Calculated properties

- Rb₂NaTlI₄ (P2/m, No. 10): DFT-HSE06 unit-cell volume (Z = 1) 364.0 Å³
- BaMo(AsO₄)₂ (C2/m, No. 12): DFT-r2SCAN unit cell volume (Z = 2) 362.4 Å³, volume per atom 15.10 Å³
- Zn(OH)2 (P21): r2SCAN+rVV10 volume of the unit cell 83.70 Å³, number of atoms in the cell 10
- BaCaVO₄ (I4mm, No. 107): PET-OMat-S (machine-learned potential) volume of the conventional unit cell (Z = 2) 202.8 Å³
- BeO (Cmc2₁, No. 36): DFT-r2SCAN unit cell volume (Z = 28) 387.0 Å³
- Cs3Cu2I5 (Pnma): r2SCAN+rVV10 unit cell volume (40 atoms) 1652 Å³
- Ru₂SbTe₃ (Pm, No. 6): DFT-r2SCAN cell volume 137.6 Å³, number of formula units Z 1
- 2H-SnS2 (P-3m1): PBE+D3(BJ) unit cell volume (3 atoms) 67.55 Å³
- Ta₄V₄Ga₃Ge (P2/m, No. 10): r2SCAN+SOC unit cell volume (Z = 1) 180.7 Å³
- Li₂VBiO₆ (R3, No. 146): PET-OMAD-S+D3(BJ) (machine-learned potential) volume of the conventional unit cell (hexagonal axes, Z = 3) 314.8 Å³
- HgWO₄ (P2₁/c, No. 14): r2SCAN+rVV10 cell volume 327.6 Å³, number of formula units Z 4
- Hf₂SnN (R-3m, No. 166): DFT-PBEsol cell volume (hexagonal axes, Z = 3) 197.7 Å³, volume per atom 16.47 Å³
- LaYGaAl (F-43m, No. 216): DFT (LDA) volume of the conventional unit cell (16 atoms) 378.8 Å³
- Sc10C3Bi4 (I4/mmm): DFT-r2SCAN unit-cell volume 686.1 Å³, number of formula units Z 2
- FrCsPb₂F₆ (Fm-3m, No. 225): DFT-PBEsol cell volume V (Z = 4) 897.7 Å³
- RuIr (P4/nmm, No. 129): DFT-r2SCAN unit cell volume 55.46 Å³, number of atoms in the cell 4
- InBP2 (P-4m2): revPBE unit cell volume 74.40 Å³, number of formula units Z 1
- MnGa₂GeO₆ (P-6m2, No. 187): DFT-PBEsol volume of the conventional unit cell (Z = 1) 108.0 Å³, volume per atom 10.80 Å³
- ScRuIn₅ (P4/mmm, No. 123): DFT-r2SCAN volume of the conventional unit cell 152.9 Å³, number of atoms in the cell 7
- PdAu₃Zn₄ (P4/mmm, No. 123): WC cell volume V (Z = 1) 117.7 Å³
- willemite-II Si₃N₄: WC cell volume V 271.1 Å³, number of atoms in the cell 28, volume per atom 9.684 Å³
- LaAsS (P4/nmm, No. 129): DFT-r2SCAN unit-cell volume 142.6 Å³, number of atoms in the cell 6, volume per atom 23.76 Å³
- NaI (Fm-3m): PW91 volume of the conventional unit cell 273.7 Å³, number of atoms in the cell 8
- La₂AsBi (P4/mmm, No. 123): BLYP cell volume 141.3 Å³, number of formula units Z 1, volume per atom 35.33 Å³
- cristobalite-type BPO₄: DFT-PBEsol unit-cell volume (Z = 2) 128.3 Å³
- Pb6IrO (P-31m): DFT-r2SCAN cell volume 214.0 Å³, number of formula units Z 1
- C16H16N2S4 (P-1): r2SCAN+D3(BJ)-ATM cell volume (38 atoms) 406.3 Å³
- CdSiO3 (R-3): DFT-r2SCAN volume of the conventional unit cell (hexagonal axes, 30 atoms) 310.2 Å³
- L10 NbIr: r2SCAN+rVV10 volume of the unit cell 31.42 Å³, number of formula units Z 1
- Mg4Pt3In (P4/mmm): DFT-r2SCAN unit cell volume 134.7 Å³, number of formula units Z 1, volume per atom 16.83 Å³
- Rb2K2AgAuAs2 (Pm): DFT-PBEsol volume of the unit cell (16 atoms) 487.1 Å³, volume per atom 30.45 Å³
- La₄Co₂SiGe₃ (Cm, No. 8): DFT-r2SCAN conventional cell volume 459.5 Å³, number of atoms in the cell 20